Computed values

formula, symmetry, theory, remark, result
HP-Bi2O3, -, r2SCAN+rVV10, -, unit cell volume 309.8 Å³; number of formula units Z 4; volume per atom 15.49 Å³
SiTeS, "P-1, #2", HSE, -, cell volume V (6 atoms) 223.4 Å³
YZnGaO4, Pnma, r²SCAN, -, cell volume (28 atoms) 354.5 Å³
MgO, Fm-3m, MACE-MPA-0 (machine-learned potential), -, volume of the conventional unit cell (Z = 4) 77.12 Å³
Sn2Si5, C2/m, r2SCAN+rVV10, -, unit cell volume (Z = 4) 663.8 Å³
RbCr5Te6Se2, "C2/m, #12", r²SCAN, -, cell volume (28 atoms) 740.0 Å³; volume per atom 26.43 Å³
Tl4Ta2S11, P-1, BLYP, it relaxed far from the starting structure, volume of the conventional unit cell (Z = 2) 1116 Å³
SrAg2Sn2Te4, R-3m, r2SCAN+rVV10, -, volume of the conventional unit cell (hexagonal axes) 825.7 Å³; number of formula units Z 3; volume per atom 30.58 Å³
Y2ScGaN4, "R3m, #160", GGA-PBEsol, -, unit cell volume (hexagonal axes) 294.5 Å³; number of atoms in the cell 24; volume per atom 12.27 Å³
Sc6Ru3Zn3BC2, "C2/m, #12", GGA-PBEsol, -, conventional cell volume 474.9 Å³; number of atoms in the cell 30; volume per atom 15.83 Å³
Mg2Ge3O8, "C2/m, #12", r2SCAN+rVV10, -, unit cell volume (Z = 2) 266.5 Å³
Ta5NbC6, "Pmmm, #47", GGA-PBE, -, unit-cell volume (12 atoms) 134.8 Å³; volume per atom 11.23 Å³